Computed values

Within DFT-r2SCAN, orthorhombic Ba3CrO6 (space group Cmc2_1) is found to have an energy above hull of 18 meV/atom, a cohesive energy of 5.30 eV/atom and a density of 4.61 g/cm³. Within r2SCAN+rVV10, FePtSb6 (space group C2/m) is found to have an energy above hull of 0.0 meV/atom, a cohesive energy of 3.68 eV/atom, a density of 8.36 g/cm³ and a formation energy with spin-orbit coupling of -0.198 eV/atom. orthorhombic Li2(OH)I (space group Pnma) was studied in DFT-r2SCAN, where its energy above hull equals 0.0 meV/atom, its cohesive energy equals 3.48 eV/atom, its density equals 2.74 g/cm³ and its formation energy with spin-orbit coupling equals -1.559 eV/atom. Sr(VO)2(PO4)2·4H2O (space group Cc) was studied in r2SCAN+U, where its energy above hull equals 0.0 meV/atom and its density equals 3.14 g/cm³. Within r2SCAN+U, tetragonal CoFe2F8 (space group I-42m) is found to have an energy above hull of 68 meV/atom and a density of 4.40 g/cm³. Within DFT-r2SCAN, monoclinic Rb2KInF6 is found to have an energy above hull of 0.0 meV/atom, a cohesive energy of 4.00 eV/atom and a density of 3.88 g/cm³. Within DFT-r2SCAN, orthorhombic LiDyZrS4 (space group Imma) (remark: 4f levels left out) is found to have an energy above hull of 4 meV/atom and a density of 3.97 g/cm³. Within DFT-r2SCAN, orthorhombic Ca3AlSn2 (space group Pnma) is found to have an energy above hull of 49 meV/atom, a cohesive energy of 3.33 eV/atom, a density of 3.58 g/cm³ and a formation energy with spin-orbit coupling of -0.609 eV/atom. B1 BaTe was studied in r2SCAN+rVV10, where its energy above hull equals 0.0 meV/atom, its cohesive energy equals 4.48 eV/atom, its density equals 5.10 g/cm³ and its formation energy with spin-orbit coupling equals -2.107 eV/atom. Measurements on BaTe (Fm-3m) find a cohesive energy of 707 kJ/mol (heats of formation), a density of 5.13 g/cm³ (298 K) and a formation enthalpy of -269.6 kJ/mol, or -1.397 eV/atom. monoclinic C12H16Br2 (space group P2_1/c) was studied in r2SCAN+rVV10, where its energy above hull equals 72 meV/atom, its cohesive energy equals 4.54 eV/atom and its density equals 1.92 g/cm³. trigonal KCeMo2O8 (space group P-3m1) was studied in r2SCAN+U, where its energy above hull equals 50 meV/atom and its density equals 3.47 g/cm³. triclinic C6H7N5O4S (space group P-1) was studied in r2SCAN+rVV10, where its energy above hull equals 238 meV/atom, its cohesive energy equals 4.73 eV/atom and its density equals 1.81 g/cm³. monoclinic LiAg3Te2 (space group C2/m) was studied in DFT-r2SCAN, where its energy above hull equals 46 meV/atom, its cohesive energy equals 2.78 eV/atom, its density equals 6.61 g/cm³ and its formation energy with spin-orbit coupling equals -0.324 eV/atom. Within r2SCAN+rVV10, monoclinic TlSrBr3 (space group P2_1/m) is found to have an energy above hull of 64 meV/atom, a cohesive energy of 3.53 eV/atom, a density of 4.87 g/cm³ and a formation energy with spin-orbit coupling of -1.748 eV/atom. TiSn(BO3)2 (space group R-3) was studied in DFT-r2SCAN, where its energy above hull equals 66 meV/atom, its cohesive energy equals 6.24 eV/atom, its density equals 4.24 g/cm³ and its formation energy with spin-orbit coupling equals -2.495 eV/atom. monoclinic SrGe2VO7 (space group C2) was studied in r2SCAN+U, where its energy above hull equals 76 meV/atom and its density equals 4.75 g/cm³.